Computed values

Formula	Space group	System	Method	Remark	Result
NaLiB2N2H10	P-1	N vacancy, site 2i at 0.11 0.76 0.14, in equilibrium with the phases into which the crystal would decompose	r²SCAN with HSE06 band edges	-	energy of defect formation with the Fermi level at the gap centre 1.03 eV
tetragonal Ga2ZnRh4Sc	P4/mmm	-	r2SCAN meta-GGA	-	plasma frequency ωp 3.81 eV; Fermi-surface rms average of vF 6.24 ×10⁵ m/s; ρ·λ 24.5 ×10⁻¹⁶ Ω m²; plasma frequency along the direction where it is lowest 3.76 eV; ħω_p (max) 3.83 eV; resistivity–mean free path product along the best axis 23.8 ×10⁻¹⁶ Ω m²
hexagonal In3NiY3Si2	P-62m	-	r2SCAN meta-GGA	-	imaginary dielectric function ε2 (interband only) at 0.5 eV 20; imaginary dielectric function ε2 (interband only) at 0.75 eV 10; imaginary dielectric function ε2 (interband only) at 1 eV 18; imaginary dielectric function ε2 (interband only) at 1.25 eV 24; imaginary dielectric function ε2 (interband only) at 1.5 eV 27; imaginary dielectric function ε2 (interband only) at 2 eV 19
Cs2GeVF6	Fm-3m	-	r²SCAN+U	-	vanadium site moment 2.30 μ_B
Sc3Np(BO3)4	C2	-	r²SCAN shifted to the HSE06 gap	-	threshold energy for direct absorption of 1 per micrometer 4.02 eV; theoretical E_onset − Eg 0.08 eV; threshold energy for direct absorption of 10 per micrometer 5.71 eV; direct optical absorption coefficient α at λ = 589 nm 0.00 per μm; ideal solar cell efficiency for a 0.5 μm thick absorber with direct absorption only 0.0 %
NbZn2Ga	P4/mmm	-	optB88-vdW	-	density of electronic states g(E) within roughly 0.2 eV on either side of the Fermi level 0.214 states/eV per atom; Fermi velocity averaged over the Fermi surface 7.296 10⁵ m/s
Mg3ZnTe4	P-43m	Mg vacancy, in the growth that favours it most	r²SCAN+rVV10 with HSE06 band edges	further charges may be stable	energy of defect formation with the Fermi level at the gap centre 1.38 eV
monoclinic SnAu11Sr	C2/m	-	r2SCAN meta-GGA	-	spectral reflectance R(λ) at 450 nm 52 %; spectral reflectance R(λ) at 550 nm 66 %; spectral reflectance R(λ) at 633 nm 70 %; spectral reflectance R(λ) at 650 nm 71 %
Cs5S2F	C2/c	-	r²SCAN+rVV10	-	elastic modulus c11 30.6 GPa; elastic modulus c12 15.2 GPa; elastic modulus c13 10.0 GPa; elastic modulus c22 33.1 GPa; elastic modulus c23 19.3 GPa; elastic modulus c33 18.5 GPa
monoclinic Bi3La6SbTe2	C2/m	-	r²SCAN+rVV10	-	shortest La–Sb distance 3.24 Å; shortest La–Bi distance 3.25 Å; shortest La–Te distance 3.29 Å
monoclinic Ti4FeS8(11-1) surface	C2/m	terminated by 2 S over 2 Ti	r2SCAN meta-GGA	-	directionally averaged tensile surface stress 0.4 N/m
Si17.2Y16.5La2.9O63.4 glass	-	-	a learned potential	-	density 4.075 g cm⁻³; number of atoms per unit volume 72.863 atoms/nm³; mean cation co-ordination number 5.493